DFT results

| crystal | symmetry | method | result |
|---|---|---|---|
| MnBr2·2H2O | C2/m | r²SCAN+U+rVV10 | shortest O–H distance 0.97 Å; shortest Mn–O distance 2.12 Å; shortest H–Br distance 2.37 Å |
| CaVF5 | C2/c | r²SCAN+U | shortest V–F distance 1.89 Å; shortest Ca–F distance 2.21 Å |
| AgNpO2(SeO3) | P-1 | r²SCAN+U | shortest Se–O distance 1.68 Å; shortest Np–O distance 1.85 Å; shortest Ag–O distance 2.33 Å |
| Hf6TiIn | P4/mmm | r²SCAN | nearest-neighbour Hf–Hf distance 3.08 Å; shortest Hf–Ti distance 3.08 Å; shortest Hf–In distance 3.10 Å |
| FeAlO(PO4) | P21/c | r²SCAN+U | shortest P–O distance 1.53 Å; shortest Al–O distance 1.74 Å; shortest Fe–O distance 2.02 Å |
| Ti4Ni15Pd | P4/mmm | r²SCAN | shortest Ti–Ni distance 2.48 Å; shortest Ni–Pd distance 2.53 Å |
| Mg2AgAl2 | C2/m | r²SCAN | shortest Ag–Al distance 2.62 Å; shortest Mg–Ag distance 2.83 Å |
| BaSrCu2As4 | Amm2 | r²SCAN | shortest Cu–As distance 2.45 Å; shortest Sr–As distance 3.28 Å; shortest Ba–As distance 3.32 Å |
| Ti5Nb5Sn6 | Amm2 | r²SCAN | nearest-neighbour Ti–Ti distance 2.63 Å; shortest Ti–Sn distance 2.74 Å; shortest Nb–Sn distance 2.79 Å; nearest-neighbour Nb–Nb distance 2.83 Å |
| TaNb2Zn | P4mm | r²SCAN | shortest Ta–Zn distance 2.80 Å; shortest Nb–Zn distance 2.81 Å; nearest-neighbour Nb–Nb distance 2.82 Å |
| CsRbCdBr4 | P21/m | r²SCAN+rVV10 | shortest Cd–Br distance 2.56 Å; shortest Rb–Br distance 3.46 Å; shortest Cs–Br distance 3.55 Å |
| K3NaNp2Te6 | C2/m | r²SCAN+rVV10 | shortest Np–Te distance 3.07 Å; shortest Na–Te distance 3.23 Å; shortest K–Te distance 3.41 Å |
| Ba3HoInS6 | R-3c | r²SCAN+rVV10 | shortest In–S distance 2.63 Å; shortest Ho–S distance 2.75 Å; shortest Ba–S distance 3.16 Å |
| SrZnO2 | I-42d | r²SCAN | shortest Zn–O distance 1.98 Å; shortest Sr–O distance 2.45 Å |
| YP3O9 | Cc | r²SCAN | shortest P–O distance 1.48 Å; shortest Y–O distance 2.23 Å |
| Sc5Te4 | I4/m | r²SCAN+rVV10 | shortest Sc–Te distance 2.91 Å |